Computed values

When Al5Co2Ru3 in No. 166 is calculated with DFT (PBEsol), the unit-cell volume (hexagonal axes, Z = 3) is 374.4 Å³ and the volume per atom is 12.48 Å³.
When AsCd2P3Si2 in No. 5 is calculated with r2SCAN meta-GGA, the unit-cell volume is 350.1 Å³, the number of atoms in the cell is 16 and the volume per atom is 21.88 Å³.
When Ba3In4O9 in No. 155 is calculated with SevenNet-l3i5 (machine-learned potential), the unit-cell volume (hexagonal axes) is 773.4 Å³ and the number of formula units Z is 3.
We ran r2SCAN+rVV10 on Bi2Se2Sn5Te6 in No. 164 and found that its unit-cell volume is 470.1 Å³ and its number of formula units Z is 1.
We ran r2SCAN meta-GGA on C4Th5 in No. 166 and found that its unit-cell volume (hexagonal axes, Z = 3) is 580.8 Å³ and its volume per atom is 21.51 Å³.
When Al7Rh3V2Y2 in No. 63 is calculated with DFT (PBE), the unit-cell volume is 936.9 Å³ and the number of atoms in the cell is 56.
When As3In4Sb in No. 215 is calculated with r2SCAN+rVV10, the unit-cell volume is 237.8 Å³ and the number of formula units Z is 1.
We ran HSE06 hybrid DFT on NaNbO2 in P-6m2 and found that its unit-cell volume is 43.48 Å³, its number of atoms in the cell is 4 and its volume per atom is 10.87 Å³.